Simulation summary

Compound & Space group & Functional & DOS at E_F [per eV per atom] \\
\hline
Ga3Y5 & P4/ncc & r²SCAN & 0.68 \\
Ir5V4Nb & P4/mmm & r²SCAN & 0.76 \\
PtNiY2 & Pmc21 & r²SCAN & 0.67 \\
big-cube Cu2Zr4O & - & r²SCAN & 0.57 \\
PtMgScLi & F-43m & r²SCAN & 0.95 \\
NbWMo4 & C2/m & r²SCAN & 0.48 \\
HgY5Se4 & I4/m & r2SCAN+rVV10 & 0.32 \\
Ga4Rh3Mn & P4/mmm & r²SCAN & 0.27 \\